Compound; Space group; Theory; Theoretical band gap [eV]
WSiP3; P-3m1; HSE06; 0.93
triclinic C21H15N3O; P-1; r2SCAN+rVV10; 2.33
tetragonal YLuIn2Al4; P4/mmm; HSE06; 0.00
Ca2AsPS6; R3; HSE06+D3; 3.46